DFT results

Q: What does HSE give for Cs2VI5 (Fmm2)?
A: The maximum magnitude of the atomic-sphere moment μ(V) is 1.94 μB.

Q: What does HSE give for Cd1 Cl8 Co2 Cs1 (P-1, triclinic)?
A: The maximum magnitude of the atomic-sphere moment μ(Co) is 2.74 μB and the maximum magnitude of the atomic-sphere moment μ(Cl) is 0.18 μB.

Task: estimate the HSE result for C1 Li1 Mn1 O7 S1 (P2₁, monoclinic).
Answer: maximum magnitude of the atomic-sphere moment μ(Mn) 3.47 μB

Task: estimate the HSE result for S8 Ta3 W1 (Imm2, orthorhombic).
Answer: maximum magnitude of the atomic-sphere moment μ(Ta) 0.37 μB